Simulation summary

[r²SCAN+rVV10 fit to orders] Cs2CoMnF6 (space group I4/mmm), transition: Curie: paramagnetic Curie temperature θp by total-energy mapping of magnetic orders = -225 K, spin-wave bandwidth (total-energy mapping method) = 39 meV, Dsw (energy-mapping method) = 341 meV Å²; vs measured: Cs2CoMnF6 (12R, R-3m): Curie-Weiss temperature -61 K
[r²SCAN+U fit to orders] Ac2CoMnO6 (space group C2/m), transition: Curie: paramagnetic Curie temperature θp by total-energy mapping of magnetic orders = 470 K, spin-wave bandwidth (total-energy mapping method) = 184 meV, Dsw (energy-mapping method) = 116 meV Å²
[r²SCAN+U fit to orders] Mn₂F₅ (space group Imma): paramagnetic Curie temperature θp by total-energy mapping of magnetic orders = 444 K; vs measured: Mn2F5 (phase not stated): Curie-Weiss temperature -45 K (magnetic susceptibility)
[r²SCAN+U fit to orders] rocksalt CoO (space group Fm3̄m), transition: Néel: paramagnetic Curie temperature θp by total-energy mapping of magnetic orders = -198 K, spin-wave bandwidth (total-energy mapping method) = 68 meV, magnon velocity from energy mapping = 19.7 km/s; vs measured: Curie-Weiss temperature -330 K (fcc magnetic ion lattice)
[r²SCAN+U fit to orders] Ba₂NiUO₆ (space group Fm3̄m), transition: Curie: paramagnetic Curie temperature θp by total-energy mapping of magnetic orders = 29 K
[r²SCAN+U fit to orders] NaFe₂F₆ (space group P312), transition: Curie: paramagnetic Curie temperature θp by total-energy mapping of magnetic orders = 29 K
[r²SCAN+U fit to orders] CrO (space group P4₂/mmc), transition: Néel: paramagnetic Curie temperature θp by total-energy mapping of magnetic orders = -1276 K
[r²SCAN+U fit to orders] Rb2LiFeF6 (space group P4/mmm), transition: Néel: paramagnetic Curie temperature θp by total-energy mapping of magnetic orders = -395 K, spin-wave bandwidth (total-energy mapping method) = 39 meV, magnon velocity from energy mapping = 16.6 km/s
[r²SCAN+U fit to orders] Mn₂HF₃ (space group P4̄2₁m), transition: Néel: paramagnetic Curie temperature θp by total-energy mapping of magnetic orders = -185 K
[r²SCAN fit to orders] Sr₂MgIrO₆ (space group I4/m), transition: Néel: paramagnetic Curie temperature θp by total-energy mapping of magnetic orders = -462 K, spin-wave bandwidth (total-energy mapping method) = 56 meV, magnon velocity from energy mapping = 33.6 km/s